First-principles data

Task: estimate the HSE result for Ge3 Hf2 Ni2 Si1 (No. 38).
Answer: volume of the conventional unit cell 245.0 Å³ and number of formula units Z 2

Q: What does GGA-PBE give for Al1 N1 Zr2 (No. 194)?
A: The cell volume is 132.1 Å³, the number of atoms in the cell is 8 and the volume per atom is 16.51 Å³.

Q: What does r²SCAN give for alpha-cristobalite SiO2 (P41212)?
A: The cell volume is 171.9 Å³ and the number of formula units Z is 4.

Q: What does r²SCAN give for B2 Mo1 O6 (No. 62)?
A: The unit cell volume is 448.9 Å³ and the number of formula units Z is 4.

Task: estimate the r²SCAN result for Ir1 O3 (No. 167).
Answer: conventional cell volume (hexagonal axes) 255.4 Å³ and number of atoms in the cell 24

Task: estimate the PET-MAD-S 1.6 (machine-learned potential) result for Fr1 H1 O1 (No. 36).
Answer: unit cell volume 236.0 Å³ and number of atoms in the cell 12

Task: estimate the PET-MAD-S 1.6 (machine-learned potential) result for Hf1 Pb1 Sc1 (No. 129).
Answer: volume of the conventional unit cell (Z = 2) 144.1 Å³

Q: What does r²SCAN give for Rh1 Si1 Ta1 (No. 62)?
A: The unit cell volume (12 atoms) is 173.8 Å³ and the volume per atom is 14.49 Å³.

Task: estimate the GGA-PBEsol result for Ag1 Hf1 W1 (No. 129).
Answer: cell volume V 105.0 Å³ and number of formula units Z 2

Q: What does HSE give for GaAl3SbAs3 (R3m)?
A: The unit cell volume (hexagonal axes) is 585.3 Å³ and the number of atoms in the cell is 24.

Task: estimate the r²SCAN result for Cu1 Ge4 P2 Pd1 S2 Zr4 (No. 139).
Answer: cell volume (28 atoms) 483.6 Å³

Q: What does PBEsol+D3(BJ) give for Cd6 S1 Se5 (No. 157)?
A: The unit cell volume (12 atoms) is 323.9 Å³ and the volume per atom is 26.99 Å³.

Q: What does r²SCAN+U+rVV10 give for Cs2MnSnCl6 (Fm-3m)?
A: The unit cell volume (Z = 4) is 1192 Å³ and the volume per atom is 29.81 Å³.

Task: estimate the r²SCAN result for Ni1 O4 Ta1 (No. 109).
Answer: unit-cell volume 254.4 Å³ and number of formula units Z 4

Q: What does GGA-PBEsol give for rock-salt GeSe?
A: The conventional cell volume is 172.1 Å³ and the number of formula units Z is 4.

Task: estimate the r²SCAN result for B3 Be12 C9 Ge1 N3 Si8 (No. 185).
Answer: cell volume V 631.4 Å³ and number of atoms in the cell 72

Q: What does GGA-PBE give for Au1 Cu3 Mg2 (No. 166)?
A: The unit cell volume (hexagonal axes, Z = 3) is 285.8 Å³.

Q: What does GAM give for ScCoH6 (R-3m)?
A: The unit cell volume (hexagonal axes, Z = 3) is 160.6 Å³.

Q: What does r²SCAN give for NdRh3P (P4mm)?
A: The volume of the conventional unit cell (5 atoms) is 85.05 Å³.

Q: What does SG4 give for B4 Mo3 Pt1 (No. 47)?
A: The unit cell volume (8 atoms) is 82.00 Å³.

Q: What does r²SCAN+rVV10 give for CrCl2F4 (C2/m)?
A: The volume of the conventional unit cell (14 atoms) is 211.5 Å³.

Task: estimate the MEAM (force field) result for Co1 Ni3 (No. 194).
Answer: cell volume V (Z = 2) 88.09 Å³

Task: estimate the GGA-PBEsol result for CdZn5Sb4 (P-42m).
Answer: cell volume 253.3 Å³ and number of formula units Z 1

Q: What does optB88-vdW give for As1 Cu1 Pb1 (No. 131)?
A: The volume of the unit cell (Z = 2) is 169.8 Å³.

Task: estimate the r²SCAN+D4 result for ordered Sr<sub>0.5</sub>Ca<sub>0.5</sub>O (No. 123).
Answer: volume of the conventional unit cell (4 atoms) 61.95 Å³ and volume per atom 15.49 Å³

Task: estimate the r²SCAN result for rhombohedral PrZnPO.
Answer: unit cell volume (hexagonal axes) 435.4 Å³, number of atoms in the cell 24 and volume per atom 18.14 Å³

Task: estimate the r²SCAN result for Cu1 Mg1 Zn3 (No. 63).
Answer: conventional cell volume (20 atoms) 307.2 Å³

Task: estimate the HSEsol result for CaCu2TeBr2 (P21/c).
Answer: cell volume V 645.4 Å³ and number of atoms in the cell 24

Task: estimate the PBE+D3 result for Ba<sub>6</sub>Ge<sub>25</sub> clathrate.
Answer: unit cell volume (Z = 4) 3089 Å³

Task: estimate the DFT-LDA result for In4As3P (Pm-3m).
Answer: unit cell volume 172.4 Å³, number of formula units Z 1 and volume per atom 21.55 Å³

Task: estimate the rev-vdW-DF2 result for Br2 Ca3 Fe2 O5 (No. 139) (remark: doubtful).
Answer: volume of the unit cell (Z = 2) 363.4 Å³

Task: estimate the r²SCAN+rVV10 result for Hf1 S1 Te1 (No. 164).
Answer: volume of the unit cell 159.4 Å³, number of formula units Z 2 and volume per atom 26.57 Å³